Compound; Symmetry; Theory; Remark; Result
PtPd2; Cmmm; WC; -; "cell volume 176.6 Å³; number of formula units Z 4; volume per atom 14.72 Å³"
NaLiNb2N4; P2/m; MACE-MPA-0 (machine-learned potential); -; "cell volume 93.18 Å³; number of formula units Z 1"
elpasolite Cs₂KAlF₆; -; r2SCAN+rVV10; -; "cell volume 680.4 Å³; number of atoms in the cell 40"
Bi₆Se₄S₂Te₃; No. 8; rev-vdW-DF2; -; cell volume (30 atoms) 906.7 Å³
TaV3Pt4; I4/mmm; r2SCAN+SOC; -; "cell volume 232.5 Å³; number of formula units Z 2"
BaNiSn; No. 14; r2SCAN; -; "cell volume 330.8 Å³; number of formula units Z 4; volume per atom 27.57 Å³"
Ba2In2O5; I-42m; r2SCAN+D4; -; "cell volume 310.6 Å³; number of formula units Z 2"
BaPd₂BiAs; No. 99; PBEsol; -; "cell volume 120.3 Å³; number of formula units Z 1"
TiW₃; No. 40; optB88-vdW; -; "cell volume 260.8 Å³; number of formula units Z 4"
Fe₃CuPtNi₇; No. 47; PBEsol; -; "cell volume 133.9 Å³; number of formula units Z 1"
ordered InP₀.₂As₀.₆Sb₀.₂; No. 160; PBEsol; -; cell volume (hexagonal axes, 30 atoms) 865.8 Å³
PdPt₅Ag₂; No. 10; PBEsol; -; "cell volume 122.0 Å³; number of formula units Z 1; volume per atom 15.24 Å³"
La4SeS3Po2; Cm; r2SCAN; -; "cell volume 640.7 Å³; number of formula units Z 2"
Mn₂FePd₆; No. 69; PBEsol; not the ground state; "cell volume (36 atoms) 508.2 Å³; volume per atom 14.12 Å³"
LiK₂BiCl₆; No. 146; PBEsol; -; "cell volume (hexagonal axes) 816.9 Å³; number of formula units Z 3"
Nb2FeMn; Fm-3m; LDA; -; cell volume (16 atoms) 216.4 Å³
hcp Li; No. 194; PBEsol; -; "cell volume 40.45 Å³; number of atoms in the cell 2"
Ta₄CN₃; No. 187; r2SCAN; -; cell volume (Z = 1) 87.36 Å³
HgZn₄Se₂Te₃; No. 160; PBEsol; -; "cell volume (hexagonal axes) 807.0 Å³; number of formula units Z 3"
GdAgOSe; No. 129; PBEsol+U; -; "cell volume (8 atoms) 144.0 Å³; volume per atom 18.00 Å³"
Mn₆Co₅Ga; No. 65; PBEsol; -; "cell volume 275.2 Å³; number of formula units Z 2; volume per atom 11.46 Å³"
Y₂Sc₃N₅; No. 139; PET-OMat-S (machine-learned potential); -; "cell volume 258.2 Å³; number of formula units Z 2; volume per atom 12.91 Å³"
half-Heusler LiAlSi; -; r2SCAN; -; cell volume (12 atoms) 207.1 Å³
PtGe; No. 166; PBEsol; -; cell volume (hexagonal axes, 12 atoms) 246.9 Å³
rhombohedral Bi₂Te₃; No. 166; r2SCAN0; -; "cell volume (hexagonal axes) 540.9 Å³; number of atoms in the cell 15"
ZnN₆; No. 5; PBEsol; -; "cell volume 392.1 Å³; number of formula units Z 4; volume per atom 14.00 Å³"
ordered PbSe₀.₄Te₀.₆; No. 12; LDA; -; "cell volume 601.4 Å³; number of atoms in the cell 20; volume per atom 30.07 Å³"
ordered AgInS₀.₅Te₁.₅; No. 5; MACE-MPA-0 (machine-learned potential); -; "cell volume 518.7 Å³; number of atoms in the cell 16"
PbSrHf₂O₆; No. 25; PBE; -; "cell volume 145.4 Å³; number of formula units Z 1"
La4ZnNi3O10; P-1; HSE06; -; cell volume (18 atoms) 236.1 Å³
BaSiTe3; P-1; MACE-MPA-0 (machine-learned potential); -; "cell volume 374.6 Å³; number of formula units Z 2"
HfTiSe₂S₂; No. 156; r2SCAN+D3(BJ); -; "cell volume 132.5 Å³; number of formula units Z 1; volume per atom 22.09 Å³"